Computed values

K4CaZn3F12 [Im-3m] | r2SCAN | conduction-band density-of-states effective mass 0.53 mₑ | effective density of states for electrons at T = 300 K 9.7e+18 cm^-3 | energy separation between the two lowest conduction bands 3.08 eV | mh 1.5 mₑ | valence-band density-of-states effective mass 1.4 mₑ | 300 K effective density of valence-band states NV 4.1e+19 cm^-3
AuAlTeSe [P4mm], pressurized to 2 GPa | rVV10 | DOS near EF (about ±0.2 eV) 0.245 states/eV per atom
Cu4SiS4 [Pnma] | r2SCAN | crystal density 4.60 g/cm3 | formation energy ΔEcp relative to the most competing phases 67 meV/atom | cohesive energy 3.97 eV atom⁻¹
Ba3InSb3 [Pnma] | r²SCAN+rVV10 | calculated VBM–CBM gap 0.40 eV
4Hb-TaS2, -3% strain applied along the [1-100] axis | LDA | calculated VBM–CBM gap 0.00 eV
KYP4O12 [C2/c], 300 K | r2SCAN | cubic anharmonicity of the forces at classical thermal amplitudes as a percentage of the harmonic term 13 | percentage of the inverse lifetime of heat-carrying phonons due to four-phonon collisions 15 | tunnelling contribution as a percentage of thermal conductivity 34
La2ZnO4(010) surface [C2/m], top layer La2ZnO4, then La2ZnO4 | r2SCAN | perpendicular relaxation of the outermost zinc atoms away from the slab's central plane -0.16 angstrom | perpendicular relaxation of the outermost lanthanum atoms away from the slab's central plane -0.12 angstrom
In3SeBr7 [P3m1] | r²SCAN+rVV10 | V/N 29.7 Å^3/atom
BeGaAsTe [P3m1] | r²SCAN+rVV10 (remark: without LO-TO splitting) | top zone-centre optical mode 548 1/cm
LaGaSe2 [Pmc2_1] | MS0 | calculated smallest direct gap 1.355 eV
RbLiThTe3 [Cmcm] | r²SCAN+rVV10 | ΔHf -1.41 eV atom⁻¹
Rb6HgS4 [P63mc] | r²SCAN+rVV10 and r²SCAN | strongest IR peak position 156 1/cm | IIR of the strongest band 692 km/mol | total IR intensity 1997 km/mol | highest polar LO phonon frequency 249 1/cm
6H-Ba3Cr2MoO9 | r²SCAN+U | rms thermal displacement of Ba atoms parallel to c at 298 K 0.080 angstrom | √⟨u_⊥c²⟩ of Ba at 298 K 0.073 angstrom | rms thermal displacement of Cr atoms parallel to c at 298 K 0.056 angstrom | √⟨u_⊥c²⟩ of Cr at 298 K 0.058 angstrom | rms thermal displacement of Mo atoms parallel to c at 298 K 0.051 angstrom | √⟨u_⊥c²⟩ of Mo at 298 K 0.053 angstrom
V5Mn6Ge [Cmmm] | r2SCAN | V 3d PDOS per atom integrated over occupied states 3.9 | occupied V 3d band centre relative to EF -1.93 eV | Mn 3d PDOS per atom integrated over occupied states 5.8 | occupied Mn 3d band centre relative to EF -2.55 eV | Ge 4s PDOS per atom integrated over occupied states 1.5 | occupied Ge 4s band centre relative to EF -9.73 eV
Ag6(PF6)F6 [R-3] | r2SCAN | ΔHf -1.70 eV atom⁻¹
LaIrO3 [Pnma] | r2SCAN | calculated VBM–CBM gap 1.10 eV